Calculated properties

1. orthorhombic BaCuV2O7 [Pnma]: r2SCAN+U cell volume V 622.6 Å³, number of atoms in the cell 44, volume per atom 14.15 Å³
2. Pd2GaAl2 [C2/m]: r2SCAN+rVV10 unit cell volume 158.5 Å³, number of formula units Z 2, volume per atom 15.85 Å³
3. tetragonal CrFe2Ni9 [P4/mmm]: HSE06 unit cell volume 135.8 Å³, number of formula units Z 1
4. orthorhombic CuSn4 [Ccce]: PBEsol cell volume 465.8 Å³, number of formula units Z 4
5. tetragonal ZrSeS [P-4m2]: N12 unit cell volume 574.0 Å³, number of atoms in the cell 24, volume per atom 23.92 Å³
6. rhombohedral CoRh3O6 [R3]: r2SCAN unit cell volume (hexagonal axes, 30 atoms) 300.9 Å³, volume per atom 10.03 Å³
7. rhombohedral CaTiSb2 [R-3m]: PBEsol cell volume (hexagonal axes, 12 atoms) 303.5 Å³
8. monoclinic As4SeS [Pc]: r2SCAN+D3(BJ) unit-cell volume 265.3 Å³, number of formula units Z 2
9. FeIr9Cu2 [P4/mmm]: PBEsol cell volume V 162.4 Å³, number of atoms in the cell 12
10. orthorhombic Mo4TlB4 [Immm]: r2SCAN unit-cell volume 436.3 Å³, number of formula units Z 4
11. monoclinic GeSSe [C2/m]: PBE+D3(BJ) cell volume 250.6 Å³, number of atoms in the cell 12, volume per atom 20.89 Å³
12. orthorhombic Mg3Sc4 [Fmmm]: SOGGA11 volume of the conventional unit cell 715.1 Å³, number of atoms in the cell 28, volume per atom 25.54 Å³